Task: estimate the r2SCAN+rVV10 result for Ca3PbSe4 [Pmmm, #47].
Answer: volume per atom 26.7 Å³ per atom

Task: estimate the r2SCAN+rVV10 result for NaCaAs [F-43m, #216].
Answer: volume per atom 27.3 Å³ per atom

Task: estimate the GGA-PBEsol result for Ru7Pt [P4/mmm].
Answer: mass density 13.84 g/cm3, average nearest-neighbor distance 2.662 angstrom, unit-cell edge length a 3.781 angstrom, length of lattice vector c 7.578 angstrom and average first-shell bond length around the Ru site 2.781 angstrom

Q: What does TM give for thallium cobalt trichloride [P6_3/mmc, #194] (-0.8% (10-10) biaxial strain)?
A: The average DOS within approximately ±0.2 eV of the Fermi level is 0.385 states/eV per atom, the DOS spin polarization near EF is -10.56 % and the maximum atom-resolved spin moment is 2.441 μB.

Q: What does r2SCAN+rVV10 give for CsPbTmBr6 [P312, #149]?
A: The Bader volume averaged over Cs sites is 40.4 Å3, the Bader volume averaged over Pb sites is 25.5 Å3, the Bader volume averaged over Tm sites is 14.8 Å3 and the Bader volume averaged over Br sites is 43.1 Å3.

Q: What does HSE give for KCeP4O12 [P2_1, #4]?
A: The calculated band gap is 4.87 eV.

Q: What does r2SCAN+rVV10 give for ordered Sr0.2Ca0.8Se [C2/m, #12] (at a temperature of 600 K)?
A: The phonon frequency below which 50% of the heat is carried is 66 cm-1 and the phonon frequency below which 90% of the heat is carried is 126 cm-1.

Q: What does r²SCAN give for Sc5Zn2Te [I4/mcm, #140]?
A: The ρλ along the worst axis is 47.2 ×10⁻¹⁶ Ω m² and the transport spin polarization Pt is -8 %.

Q: What does r²SCAN give for MgHgZn2S4 [I-42m] (remark: signs depend on the cell's orientation)?
A: The r63 is -4.05 pm/V and the r41 is -3.79 pm/V.

Q: What does r²SCAN give for ZrAl [Pbcm, #57]?
A: The electronic density of states at the Fermi level N(EF) is 0.54 per eV per atom.

Q: What does r²SCAN give for the (100) face of Fe2NiGa inverse Heusler alloy (FeNi termination above FeGa)?
A: The E_vac − EF is 4.10 eV.

Q: What does PET-OMAD-S+D3(BJ) (machine-learned potential) give for Mg2SnPbS2Se2 [Cm, #8]?
A: The volume per atom is 21.5 Å³ per atom.

Task: estimate the r2SCAN+U result for Sr2CoO4 [P2_1/c, #14].
Answer: distance to the convex hull 0.0 meV/atom and mass density 4.74 g/cm3

Q: What does r2SCAN+U give for Ba2Cu(AsO4)2 [C2/m]?
A: The per-atom electron population of the occupied Ba(5p) states is 5.9, the DOS-weighted average of E − E_VBM over occupied Ba 5p states is -10.20 eV, the per-atom electron population of the occupied Cu(3d) states is 9.2, the DOS-weighted average of E − E_VBM over occupied Cu 3d states is -3.25 eV, the per-atom electron population of the occupied As(4s) states is 0.5 and the DOS-weighted average of E − E_VBM over occupied As 4s states is -8.03 eV.

Q: What does r²SCAN give for MgPdAgGe [F-43m, #216]?
A: The average Mg Bader charge is 1.61 e, the average Pd Bader charge is -0.95 e, the average Ag Bader charge is -0.47 e and the average Ge Bader charge is -0.19 e.

Task: estimate the r²SCAN result for Mg2Ni3P [R-3m, #166].
Answer: ħω_p,a 3.7 eV and ωp (E ∥ c) 7.0 eV